Calculated properties

BOF (space group P21/c), (100) surface; r2SCAN+D4; surface ionization energy 10.3 eV
BaPb2Cl6 (space group P31c); HSE; calculated minimum direct energy gap 4.38 eV
AgNO2 (space group Imm2); HSE; calculated minimum direct energy gap 3.14 eV
otavite (CdCO3) (space group R-3c); GGA-PBEsol; bulk modulus 103 GPa [experiment: bulk modulus 97 GPa]